r2SCAN meta-GGA predicts that the (10-10) surface of Ti4AlC3 [P63/mmc] (ending in Al (out of Ti2AlC2) over 2 Ti (out of Ti4C2), 2 C (out of Ti2AlC2), Ti2Al (out of Ti2AlC2), Ti2C2 (out of Ti4C2), Ti2C2 (out of Ti2AlC2) and Ti2AlC2) has a direction-averaged surface stress (tensile positive) of 1.5 N/m.

DFT (PBEsol) predicts that SrLaCu<sub>2</sub>Ge<sub>12</sub> [I4/mmm, no. 139] ((100) biaxial strain, ε = +0.5%) has a cell volume per atom of 20.1 Å³/atom.